Simulation summary

monoclinic DyLiO12P4 in C2/c, no. 15; DFT-r2SCAN; elastic constant (C46): 4.1 GPa
rhombohedral AgI6LiPb2 in R3, no. 146; DFT (LDA); volume: 34.5 Å³/atom
Pd4Te3Br4 in P-1; r2SCAN+rVV10; bulk modulus: 24 GPa
tetragonal LaSnV in P4/nmm, no. 129; DFT-r2SCAN; resistivity times mean free path along worst axis: 110 ×10⁻¹⁶ Ω m²
orthorhombic K2O3Ti in Cmcm, no. 63, self-trapped electron; DFT-r2SCAN; trapping energy: 0.59 eV; level below conduction band: 1.58 eV; distortion energy: 0.99 eV
triclinic CoO8S2Sn in P-1, no. 2; r2SCAN+U; mean Bader basin volume (Co): 9.2 Å³; mean Bader basin volume (Sn): 20.2 Å³; mean Bader basin volume (S): 3.5 Å³; mean Bader basin volume (O): 14.8 Å³
orthorhombic Cr5Fe in Cmmm, no. 65; DFT-r2SCAN; site moments (Fe): -0.41 μB
SmCoGa5 in P4/mmm; DFT-r2SCAN; nearest neighbours (Co–Ga): 2.46 Å; nearest neighbours (Sm–Ga): 2.98 Å